r2SCAN with HSE06 band edges gives the point defect Al_Ge in LiHo3Ge2O8F2 (space group C2/c, No. 15) a ZPL (e⁻ capture at q = 0) of 4.89 eV, a Franck-Condon shift d_FC for capture of an electron by a center of charge 0 of 1.21 eV, an avg. phonon energy (e⁻ capture at q = 0) of 55 meV, a Huang–Rhys factor (lower bound) for electron capture in the 0 charge state of 21.8, a classical CC-diagram barrier to nonradiative electron trapping by a defect of charge 0 of 2.82 eV and a luminescence band maximum for radiative capture of an electron by the defect with charge 0 of 3.69 eV.

r2SCAN+rVV10 with HSE06 band edges predicts that the point defect V_As in CuAsO4 (space group C2/m, No. 12) (remark: further charges may be stable) has a ZPL (e⁻ capture at q = +1) of 1.25 eV, a Franck-Condon shift d_FC for capture of an electron by a center of charge +1 of 0.44 eV, a luminescence band maximum for radiative capture of an electron by the defect with charge +1 of 0.81 eV and a PL band width W(300 K) for electron capture by the +1 state of 0.37 eV.

r2SCAN with HSE06 band edges predicts that Mg vacancy in wolframite-type MgMoO4 (space group P2/c) (remark: further charges may be stable) has a ZPL (e⁻ capture at q = +2) of 2.35 eV, a Franck-Condon shift d_FC for capture of an electron by a center of charge +2 of 1.43 eV, a luminescence band maximum for radiative capture of an electron by the defect with charge +2 of 0.91 eV and a PL band width W(300 K) for electron capture by the +2 state of 0.85 eV.

r2SCAN with HSE06 band edges predicts that the point defect Eu_Ag in α-AgSbS2 (space group C2/c, No. 15) (site 4e at 0 0.49 0.25) (remark: further charges may be stable) has a zero-phonon line energy E_ZPL for capture of a hole by the defect with charge 0 of 1.71 eV, a relaxation energy for hole capture in charge state 0 of 0.47 eV, a mean phonon energy ħω for hole capture at q = 0 of 15 meV, a lower limit on the Huang–Rhys factor for hole capture by a center of charge 0 of 32.4, a classical hole capture barrier from the configuration coordinate diagram (initial charge 0) of 0.82 eV and a vertical emission energy for radiative hole capture by the 0 state of 1.24 eV.

r2SCAN+rVV10 with HSE06 band edges predicts that the point defect O_As in BaGe2As2 (space group P4_2mc, No. 105) has a ZPL (e⁻ capture at q = 0) of 0.51 eV, a Franck-Condon shift d_FC for capture of an electron by a center of charge 0 of 0.23 eV, an avg. phonon energy (e⁻ capture at q = 0) of 24 meV, a classical CC-diagram barrier to nonradiative electron trapping by a defect of charge 0 of 0.09 eV, a luminescence band maximum for radiative capture of an electron by the defect with charge 0 of 0.29 eV and a PL band width W(300 K) for electron capture by the 0 state of 0.26 eV.

r2SCAN with HSE06 band edges predicts that the point defect C_O in SnTe3O8 (space group Ia-3, No. 206) (site 16c at 0.17 0.17 0.17) (remark: further charges may be stable) has a zero-phonon line energy E_ZPL for capture of a hole by the defect with charge -2 of 2.66 eV, a relaxation energy for hole capture in charge state -2 of 1.14 eV, a mean phonon energy ħω for hole capture at q = -2 of 47 meV, a lower limit on the Huang–Rhys factor for hole capture by a center of charge -2 of 24.4, a classical hole capture barrier from the configuration coordinate diagram (initial charge -2) of 0.51 eV and a vertical emission energy for radiative hole capture by the -2 state of 1.53 eV.

r2SCAN with HSE06 band edges gives the point defect Li_Sr in double perovskite Sr2YSbO6 a ZPL (e⁻ capture at q = 0) of 4.69 eV, a Franck-Condon shift d_FC for capture of an electron by a center of charge 0 of 1.15 eV, an avg. phonon energy (e⁻ capture at q = 0) of 51 meV, a Huang–Rhys factor (lower bound) for electron capture in the 0 charge state of 22.4, a classical CC-diagram barrier to nonradiative electron trapping by a defect of charge 0 of 2.73 eV and a luminescence band maximum for radiative capture of an electron by the defect with charge 0 of 3.54 eV.

r2SCAN+rVV10 with HSE06 band edges gives the point defect Cu_i in chalcostibite CuSbS2 a zero-phonon line energy E_ZPL for capture of a hole by the defect with charge -1 of 0.95 eV, a relaxation energy for hole capture in charge state -1 of 0.31 eV, a mean phonon energy ħω for hole capture at q = -1 of 13 meV, a lower limit on the Huang–Rhys factor for hole capture by a center of charge -1 of 22.8, a classical hole capture barrier from the configuration coordinate diagram (initial charge -1) of 0.34 eV and a vertical emission energy for radiative hole capture by the -1 state of 0.64 eV.

r2SCAN+rVV10 with HSE06 band edges gives the point defect Li_Sr in Sr3Te2S (space group I4/mmm, No. 139) (site 2a at 0 0 0) (remark: further charges may be stable) a ZPL (e⁻ capture at q = 0) of 2.28 eV, a Franck-Condon shift d_FC for capture of an electron by a center of charge 0 of 0.46 eV, an avg. phonon energy (e⁻ capture at q = 0) of 21 meV, a Huang–Rhys factor (lower bound) for electron capture in the 0 charge state of 21.8, a classical CC-diagram barrier to nonradiative electron trapping by a defect of charge 0 of 1.81 eV and a luminescence band maximum for radiative capture of an electron by the defect with charge 0 of 1.82 eV.

r2SCAN with HSE06 band edges gives the point defect V_Pt in Na2PtH6 (space group Fm-3m, No. 225) a zero-phonon line energy E_ZPL for capture of a hole by the defect with charge +1 of 3.41 eV, a relaxation energy for hole capture in charge state +1 of 1.05 eV and a vertical emission energy for radiative hole capture by the +1 state of 2.36 eV.

r2SCAN+rVV10 with HSE06 band edges gives the point defect P_S in Se2S (space group C2, No. 5) a ZPL (e⁻ capture at q = 0) of 1.23 eV, a Franck-Condon shift d_FC for capture of an electron by a center of charge 0 of 0.17 eV, an avg. phonon energy (e⁻ capture at q = 0) of 23 meV, a Huang–Rhys factor (lower bound) for electron capture in the 0 charge state of 7.3, a classical CC-diagram barrier to nonradiative electron trapping by a defect of charge 0 of 1.66 eV and a luminescence band maximum for radiative capture of an electron by the defect with charge 0 of 1.06 eV.

r2SCAN+rVV10 with HSE06 band edges predicts that F on Te's site in CdZnTe2 (space group Cm) (site 2a at 0.05 0 0.7) has a ZPL (e⁻ capture at q = 0) of 1.18 eV, a Franck-Condon shift d_FC for capture of an electron by a center of charge 0 of 0.98 eV, an avg. phonon energy (e⁻ capture at q = 0) of 13 meV, a Huang–Rhys factor (lower bound) for electron capture in the 0 charge state of 73.5 and a classical CC-diagram barrier to nonradiative electron trapping by a defect of charge 0 of 0.01 eV.

r2SCAN with HSE06 band edges predicts that the point defect W_N in YWN3 (space group C2/c, No. 15) (site 8f at 0.13 0.24 0.15) (remark: further charges may be stable) has a zero-phonon line energy E_ZPL for capture of a hole by the defect with charge +1 of 1.86 eV, a relaxation energy for hole capture in charge state +1 of 0.38 eV, a mean phonon energy ħω for hole capture at q = +1 of 67 meV, a classical hole capture barrier from the configuration coordinate diagram (initial charge +1) of 1.45 eV, a vertical emission energy for radiative hole capture by the +1 state of 1.48 eV and a full width at half maximum of the emission band at 300 K for hole capture at charge +1 of 0.40 eV.

r2SCAN+rVV10 with HSE06 band edges predicts that the point defect V_Se in SiSe2 (space group P2_1/c, No. 14) (site 4e at 0.49 0.19 0.73) has a zero-phonon line energy E_ZPL for capture of a hole by the defect with charge -1 of 2.65 eV, a relaxation energy for hole capture in charge state -1 of 0.70 eV, a mean phonon energy ħω for hole capture at q = -1 of 28 meV, a classical hole capture barrier from the configuration coordinate diagram (initial charge -1) of 1.35 eV, a vertical emission energy for radiative hole capture by the -1 state of 1.94 eV and a full width at half maximum of the emission band at 300 K for hole capture at charge -1 of 0.47 eV.

r2SCAN+rVV10 with HSE06 band edges predicts that the point defect Tl_i in TlDySe2 (space group R-3m, No. 166) has a zero-phonon line energy E_ZPL for capture of a hole by the defect with charge 0 of 0.97 eV, a relaxation energy for hole capture in charge state 0 of 0.38 eV, a mean phonon energy ħω for hole capture at q = 0 of 9 meV, a classical hole capture barrier from the configuration coordinate diagram (initial charge 0) of 0.22 eV, a vertical emission energy for radiative hole capture by the 0 state of 0.58 eV and a full width at half maximum of the emission band at 300 K for hole capture at charge 0 of 0.33 eV.

r2SCAN with HSE06 band edges gives the point defect Fe_Sc in Sr6Sc2Al4O15 (space group C2, No. 5) a zero-phonon line energy E_ZPL for capture of a hole by the defect with charge -1 of 3.59 eV, a relaxation energy for hole capture in charge state -1 of 1.15 eV, a mean phonon energy ħω for hole capture at q = -1 of 65 meV, a lower limit on the Huang–Rhys factor for hole capture by a center of charge -1 of 17.8, a classical hole capture barrier from the configuration coordinate diagram (initial charge -1) of 1.28 eV and a vertical emission energy for radiative hole capture by the -1 state of 2.43 eV.